Formula	Space group	Case	Method	Remark	Result
BeAlSiO3N	P63/m	-	r2SCAN	-	theoretical E$_g$ 5.5 eV
AlCr$_4$Ta$_5$	#123	-	r2SCAN	-	avg. Bader vol. (Ta) 16.8 Å³; avg. Bader vol. (Cr) 13.4 Å³; avg. Bader vol. (Al) 13.8 Å³
thiospinel CoRh$_2$S$_4$	#227	-	r2SCAN and HSE06	-	static dielectric constant κ 14
CrCo2Pd6	Fmmm	-	r2SCAN	-	magnetic moment at the Cr site -3.14 μB; magnetic moment at the Co site 2.23 μB
KGaF3	P-1	-	r2SCAN	-	mean electronic dielectric constant ε$_∞$ 2.131; zero-frequency electronic refractive index (directional average) 1.460
VMn2Ge	P4/mmm	on the lattice of VMn2Si	r2SCAN	doubtful	theoretical E$_g$ 0.0 eV
ordered Mg$_{0.75}$Hg$_{0.25}$S	#215	missing mercury atom (VHg)	r2SCAN with HSE06 band edges	further charges may be stable	number of unpaired electrons in the +3 charge state 1; number of unpaired electrons in the +2 charge state 0.00; number of unpaired electrons in the -1 charge state 1; number of unpaired electrons in the -2 charge state 0.00
GaO$_5$PbPu	#15	-	r2SCAN+U	-	theoretical smallest direct gap 1.49 eV; theoretical E$_g$^SOC 1.51 eV
F$_7$KMg$_2$Rb$_2$	#139	-	r2SCAN	-	m$_n$* parallel to the (001) plane 0.54 m0; c-axis electron effective mass 0.78 m0
ZnTe	F-43m	Cl on Te's site next to P on Te's site	r2SCAN	the host may rearrange around Cl_Te–P_Te(-2)	(-2/0) defect level above the top of the valence band 1.71 eV
HPaSTe	#160	-	r2SCAN+rVV10	-	electron band mass 11.00 m0
CCl$_2$N$_2$Sr$_2$	#12	lanthanum atom occupying a strontium lattice site (LaSr)	r2SCAN with HSE06 band edges	-	(-1/+1) defect level above the top of the valence band 4.42 eV; (-1/+1) defect level below the bottom of the conduction band 1.05 eV